* tetragonal LaSnGe$_{2}$ (P4/mmm): DFT-r2SCAN density of states at the Fermi level with spin-orbit coupling 0.55 per eV per atom
* hexagonal Tl$_{5}$Pu$_{3}$O$_{12}$ (P-62m): DFT-r2SCAN density of states at the Fermi level with spin-orbit coupling 0.25 per eV per atom